FeMo3O6 (R3), start: HSE06 / spin-polarised G0W0@HSE06 (with r2SCAN+U's spin-orbit coupling added) / HSE06+G0W0 band gap with spin-orbit coupling 1.71 eV / conduction-band-edge exchange splitting ΔEex (G₀W₀/HSE06 + SOC) 0.00 eV / energy of the lowest unoccupied d state above the CBM (G0W0 on HSE06, with SOC) 0.00 eV
NiAs-type manganese(II) oxide, start: HSE06 / spin-polarised G0W0@HSE06 (with r2SCAN+U's spin-orbit coupling added) / HSE06+G0W0 band gap with spin-orbit coupling 3.63 eV / conduction-band-edge exchange splitting ΔEex (G₀W₀/HSE06 + SOC) 0.00 eV / energy of the lowest unoccupied d state above the CBM (G0W0 on HSE06, with SOC) 1.61 eV